tetragonal Pd$_9$PtZn$_2$ intermetallic (P4/mmm) by DFT (r2SCAN) → energy above the hull (EAH) 23 meV/atom, atomisation energy per atom 4.03 eV atom⁻¹, electronic DOS g(E$_F$) 1.22 per eV per atom, bare electronic specific heat coefficient γ 34.4 mJ/(mol K²), density ρ 12.12 g/cc, ΔE$_f$ with SOC -0.233 eV atom⁻¹
YRh2Si2 (I4/mmm) by DFT (r2SCAN) → energy above the hull (EAH) 0.0 meV/atom, atomisation energy per atom 6.06 eV atom⁻¹, electronic DOS g(E$_F$) 0.45 per eV per atom, bare electronic specific heat coefficient γ 5.25 mJ/(mol K²), density ρ 7.17 g/cc
YScFe4B4 (P4/mmm) by DFT (r2SCAN) → energy above the hull (EAH) 60 meV/atom, atomisation energy per atom 5.56 eV atom⁻¹, electronic DOS g(E$_F$) 0.34 per eV per atom, bare electronic specific heat coefficient γ 7.9 mJ/(mol K²), density ρ 5.95 g/cc
rhombohedral CaMo$_6$Te$_8$ (calcium molybdenum telluride) (R-3) by r2SCAN+rVV10 → energy above the hull (EAH) 27 meV/atom, atomisation energy per atom 4.35 eV atom⁻¹, electronic DOS g(E$_F$) 0.46 per eV per atom, bare electronic specific heat coefficient γ 16.2 mJ/(mol K²), density ρ 7.28 g/cc, ΔE$_f$ with SOC -0.461 eV atom⁻¹